Interstitial Mg in Zn₃Te₂Se (space group Cc) was studied in r2SCAN+rVV10 (remark: may include the filling of a band), where its binding energy for single-Mg insertion equals -3.08 eV and its voltage for inserting one magnesium atom equals -1.54 V.